When LaNi2RhGa4 [R-3m, No. 166] is calculated with DFT (r2SCAN), the computed band gap is 0.00 eV.
When Na on Al's site in α-Al2O3 [R-3c] is calculated with r²SCAN with HSE06 band edges (remark: further charges may be stable), the emission width at 300 K (electron capture at charge -1) is 0.87 eV.